SrCaMg₃₀O₃₂ (space group P4/mmm) by r2SCAN meta-GGA → strontium electric field gradient (V_zz) 0.83 ×10²¹ V/m², Sr-site field-gradient asymmetry parameter 0.00, Sr quadrupolar coupling magnitude 6.10 MHz, highest zero-field quadrupole resonance frequency of the Sr nuclei 1.02 MHz, calcium electric field gradient (V_zz) 0.83 ×10²¹ V/m², Ca-site field-gradient asymmetry parameter 0.00